Computed values

We ran DFT (r2SCAN) on Mg2PdAg (P4/mmm, no. 123) and found that its mean atomic volume is 16.8 Å³/atom.
We ran r²SCAN with HSE06 band edges on a Te atom occupying an As lattice site in Ti2Rh2SbAs (Pm, no. 6) (site multiplicity 1, Wyckoff letter b, coordinates 0.62, 0.5, 0.37) and found that its ε(+1/0) − Ev is 1.48 eV and its Ec − ε(+1/0) is 0.01 eV.
When a (100) surface slab of ZrCoPt2 (approximately 8 Å in thickness, {110}-oriented in the parent tetragonal frame, iridium in place of the outermost cobalt) is calculated with BEEF-vdW, the net magnetization is 0.17 Bohr magnetons per atom.
We ran r²SCAN+rVV10 with HSE06 band edges on an Ag antisite on the Zn site in Ag2ZnSnTe4 (I-4, no. 82) (in the growth environment that most promotes this defect) and found that its defect formation energy ΔHD,q (q = 0, EF = EV) is 0.56 eV and its defect formation energy ΔHD,q (q = -1, EF = EV) is 0.65 eV.
We ran DFT (r2SCAN) on CaRh2 (P63/mmc) and found that its Vzz(Ca) is 0.24 ×10²¹ V/m², its ηQ(Ca) is 0.00, its magnitude of the Ca quadrupole coupling constant is 0.234 MHz and its highest nuclear quadrupole resonance frequency of calcium is 0.050 MHz.
We ran hybrid DFT (HSE06) on TlAuTe2 (P4/mbm, no. 127) and found that its computed bandgap is 0.34 eV.
We ran r²SCAN+rVV10 on PdC10N2H10Cl4 (C2/m) and found that its magnitude of the Cl quadrupole coupling constant is 33.6 MHz and its highest nuclear quadrupole resonance frequency of chlorine is 16.8 MHz.
When n-type conduction in Rb2SnO2 (P2_12_12_1, no. 19) is calculated with HSE06 with spin–orbit coupling, the thermoelectric power at 900 K and a carrier density of 1e+18 cm⁻³ is -728 uV/K, the thermoelectric power at 900 K and a carrier density of 1e+19 cm⁻³ is -530 uV/K, the thermoelectric power at 900 K and a carrier density of 1e+20 cm⁻³ is -333 uV/K and the thermoelectric power at 900 K and a carrier density of 1e+21 cm⁻³ is -140 uV/K.